DFT results

DFT-r2SCAN gives Na2YSbTe4 (P2/m) (remark: without LO-TO splitting) a highest optical phonon frequency at Γ of 181 1/cm.
DFT-r2SCAN predicts that Mo4 Ta2 Ti1 W2 (#12) has a computed band gap including spin-orbit coupling of 0.00 eV.
DFT-HSE06 predicts that F5 O1 V2 (#1) has an ε$_∞$ of 3.05, a refractive index (RI) of 1.75, a birefringence of 0.363, a below-gap reflectance of 0.074 and an optical polarizability of 9.71 Å³ per formula unit.
r2SCAN shifted to the HSE06 gap predicts that In1 Na1 O1 S1 (#26) has a refractive index extrapolated to infinite wavelength of 1.93, an ε$_∞$ of 3.74, a n at 589 nm of 2.01, a birefringence in the long-wavelength limit of 0.135, an optical birefringence at 589 nm of 0.158 and an Abbe number of 15.
r2SCAN shifted to the HSE06 gap+SOC predicts that Ba1 Pb5 S6 (#12) has an index of refraction at 49° to the a-axis for a wavelength of 589 nm of 4.14, a refractive index (589 nm, 30° from c) of 4.25 and a b-axis refractive index at 589 nm of 4.36.
r2SCAN+rVV10 predicts that Ag1 In5 S8 (#216) has an E$_f$ of -0.7 eV per atom.
DFT-r2SCAN gives Cu3 Pd12 V1 (#123) an E$_f$ of -0.1 eV per atom.
r2SCAN+rVV10 gives Si$_{0.56}$La$_{0.35}$Sr$_{0.09}$O$_{1.735}$ glass (remark: a learned potential made the glass; this method failed its lab check; its conductivities tend to be low) a harmonic Allen-Feldman heat conductivity at 300 K of 0.625 W/mK and an α(300 K) of 0.312 mm²/s.
DFT-r2SCAN gives In2 Mg1 Rh4 Sc1 (#123) a 11 component of the elastic stiffness tensor in Voigt notation of 270 GPa, a 12 component of the elastic stiffness tensor in Voigt notation of 91.4 GPa, a 13 component of the elastic stiffness tensor in Voigt notation of 116 GPa, a 33 component of the elastic stiffness tensor in Voigt notation of 245 GPa, a 44 component of the elastic stiffness tensor in Voigt notation of 88.0 GPa and a 66 component of the elastic stiffness tensor in Voigt notation of 68.9 GPa.
r2SCAN+U gives CdI2-type CoO$_2$ a crystal density of 4.80 g/cm3.
r2SCAN+rVV10 gives Ba1 Cu1 Er1 Se1 Te2 (#63) (remark: 4f levels left out) a distance to the convex hull of 0.0 meV/atom, a crystal density of 6.88 g/cm3 and a formation enthalpy with spin-orbit coupling of -1.586 eV per atom.
DFT-r2SCAN gives In1 Ir1 Rh1 Ti1 (#119) (under biaxial strain of +1% in the (001) plane, other dimensions fixed) a lowest optical phonon frequency at Γ (imaginary shown as negative) of 131.2 1/cm.